Simulation summary

r²SCAN gives MnCu3Zn4 (P4/mmm) (+1.5% equibiaxial strain in (100), other strain components zero) (remark: doubtful) a strain energy of 4.414 meV per atom and a mean in-plane stress σ_∥ (positive = tensile) of 3.700 GPa.
r2SCAN+rVV10 predicts that Bi2SnS5 (P21/m) has an E_form of -0.43 eV per atom.